{"formula": "P2SSc2Y", "sg": "Immm", "case": "(001) slab", "xc": "GGA-PBEsol", "workfunction [eV]": 3.4}
{"formula": "HfSe3", "case": "neutral Hf vacancy in a sheet, 32-atom cell", "xc": "r²SCAN+SOC", "remark": "doubtful", "workfunction [eV]": 5.6}
{"formula": "Bi2Hg2Tl", "sg": "I4/mmm", "case": "(102) slab", "xc": "r²SCAN+rVV10", "workfunction [eV]": 4.2}
{"formula": "Ho2Pt", "sg": "Pnma", "case": "(010) surface", "xc": "r²SCAN", "workfunction [eV]": 3.2}
{"formula": "La3Mn4Sn4", "sg": "Immm", "case": "(001) slab, LaSn2 termination above La", "xc": "r²SCAN", "workfunction [eV]": 4.0}
{"formula": "BePV2", "sg": "P2_1/m", "case": "(11-2) slab", "xc": "r²SCAN", "workfunction [eV]": 4.6}
{"formula": "Al6Ca2Zn3", "sg": "P-62m", "case": "(10-10) slab", "xc": "r²SCAN", "workfunction [eV]": 3.8}
{"formula": "Nb2ScSi2", "sg": "P4/mbm", "case": "(100) slab, 10.3 Å thick film", "xc": "r²SCAN+D3(BJ)-ATM", "workfunction [eV]": 3.9}
{"formula": "Al2Cu4Ni", "sg": "Cm", "case": "(010) slab, 5.4 Å thick film", "xc": "LDA", "workfunction [eV]": 4.6}